Within HISS, NiSrSi (P4/nmm, tetragonal) is found to have a computed band-gap energy of 0.00 eV.
InPd2Mg8 (C2/m, monoclinic) was studied in r2SCAN, where its single-crystal elastic constant C44 equals 39.0 GPa, its single-crystal elastic constant C55 equals 16.2 GPa, its single-crystal elastic constant C66 equals 35.2 GPa, its single-crystal elastic constant C15 equals -5.3 GPa, its single-crystal elastic constant C25 equals 5.9 GPa and its single-crystal elastic constant C35 equals -0.4 GPa.